Computed values

Pb3GeS4 (Amm2), on the lattice of Pb3SnS4 / GW (G0W0 from PBE) / calculated band gap Eg: 1.31 eV
Rb2Sr2US6 (C2/m, monoclinic) / r2SCAN+rVV10 shifted to the HSE06 gap / calculated onset energy in excess of the band gap Eg: 0.38 eV / direct absorption onset at α = 10 μm⁻¹: 2.93 eV / absorption coefficient at 589 nm from direct transitions: 0.00 per μm / maximum theoretical PV efficiency for a 0.5-micrometer-thick absorber (direct absorption only): 7.2 %
SbSO3F (P2_1/m, monoclinic) / G0W0+BSE / refractive index n at 589 nm with electron-hole interaction: 1.884
Cs2UO2Cl4 (C2/m, monoclinic), at 300 K / r2SCAN+rVV10 / median velocity of the phonons responsible for heat conduction: 1.3 km/s
Mn3Ga2Cl8 (C2/m, monoclinic) / HSE06 / calculated band gap Eg: 4.37 eV
Ca3Au2Sn2 (C2/m, monoclinic) / r2SCAN / CIELAB lightness L*: 77 / a* (CIELAB colour): -6 / CIE b*: -1 / C*ab: 6
PuHfH4 (P4/mmm) / HSE06 / calculated band gap Eg: 0.00 eV
Mg5In2 (Ibam, orthorhombic) / r2SCAN / λe-ph: 0.38 / share of the total EPC constant due to the three lowest-frequency phonon branches: 23 % / superconducting transition temperature: 0.14 K / Tc^aniso: 0.15 K / critical temperature Tc estimated with McMillan's equation: 0.17 K / Allen-Dynes superconducting critical temperature: 0.18 K
antifluorite Mg2Si, Se_Si, 1 in 16 / MS-PBEl (remark: doubtful: the moment doesn't fit the electron count, so bands are partly filled on this k-mesh) / net spin magnetisation per cell: 0.993 Bohr magnetons / maximum spin magnetic moment on a single atom: 0.009 Bohr magnetons
Fe6ZnInN2 (R-3m, rhombohedral) / r2SCAN / largest atomic magnetic moment: 2.38 Bohr magnetons / magnetisation μ0M: 0.03 T / absolute value of the spin polarization at EF: 19 % / FM stabilisation energy against the most favourable competing order: -5 meV per magnetic atom
Mg2AuGa3 (Pmm2, orthorhombic) / r2SCAN+rVV10 / formation enthalpy: -0.24 eV atom⁻¹
PdCu3/Si(111) metal-semiconductor junction / r2SCAN / interfacial energy: 0.47 J m⁻²